Calculated properties

| compound | symmetry | functional | remark | result |
|---|---|---|---|---|
| tetragonal Ni₂PdPtFe₆ | No. 99 | HSEsol | another spin order may be lower | magnetic moment per formula unit 21.25 μB |
| trigonal thallium(I) sulfide | No. 164 | r2SCAN+rVV10 | - | net moment per formula unit 0.00 μB |